Computed values

L12 Mn3Ge (Pm-3m, No. 221)
functional: DFT (r2SCAN)
density of states at the Fermi energy: 0.54 per eV per atom

Co3PtAl4 (P4/mmm)
functional: DFT (r2SCAN)
density of states at the Fermi energy: 0.24 per eV per atom

tetragonal Ta3Mn2 (P4/mmm, No. 123)
functional: DFT (r2SCAN)
density of states at the Fermi energy: 0.34 per eV per atom

orthorhombic CuSnVS4 (Imma, No. 74)
functional: DFT (r2SCAN)
density of states at the Fermi energy: 0.19 per eV per atom

Ta5Ru4Rh (P4/mmm)
functional: DFT (r2SCAN)
density of states at the Fermi energy: 0.76 per eV per atom

tetragonal LaRuIrGa2 (I-4m2, No. 119)
functional: DFT (r2SCAN)
density of states at the Fermi energy: 0.32 per eV per atom

trigonal Au6GeBi2 (P-3m1, No. 164)
functional: DFT (r2SCAN)
density of states at the Fermi energy: 0.34 per eV per atom

hexagonal TaMnGaC (P6_3mc, No. 186)
functional: DFT (r2SCAN)
density of states at the Fermi energy: 0.21 per eV per atom

Sm3TlC (Pm-3m)
functional: DFT (r2SCAN)
density of states at the Fermi energy: 0.18 per eV per atom

cubic Pu2C3 (I-43d, No. 220)
functional: DFT (r2SCAN)
density of states at the Fermi energy: 0.53 per eV per atom